Simulation summary

Crystal & Symmetry & Case & Method & Electronic specific heat coefficient [mJ/(mol K²)] \\
\hline
Ti5Te & Cmmm & (100) surface, 6.0 Å film & PBEsol+DMFT & 31.752 \\